Computed values

## KCl3 [R-3m]
r2SCAN results
unit cell volume (hexagonal axes): 461.6 Å³
number of formula units Z: 3

## GeSiO4 [I41md]
LDA results
unit cell volume: 202.8 Å³
number of atoms in the cell: 24

## Au6MnZn [P2_1/m]
r2SCAN results
unit-cell volume (16 atoms): 268.8 Å³

## B33 HfPt [Cmcm]
PBE results
unit cell volume (8 atoms): 151.9 Å³

## AlAs2Ga2P [Imm2]
PBEsol results
unit-cell volume (12 atoms): 262.6 Å³
volume per atom: 21.89 Å³

## CNNb2 [P-6m2]
PBEsol results
unit-cell volume (Z = 2): 85.62 Å³

## ordered Sn0.25Si0.25Ge0.5 [P-4m2]
MACE-MPA-0 (machine-learned potential) results
unit-cell volume: 99.98 Å³
number of atoms in the cell: 4

## FGa3O4 [Pnnm]
r2SCAN results
cell volume (32 atoms): 415.7 Å³